DFT results

compound & symmetry & case & functional & change in volume [%] \\
\hline
PbIrBa & P4/nmm, No. 129 & at a pressure of 6 GPa & DFT-r2SCAN & -10.94 \\
ordered In0.2Ga0.8P0.4As0.6 & R3m, No. 160 & at a pressure of 2 GPa & DFT-HSE06 & -2.526 \\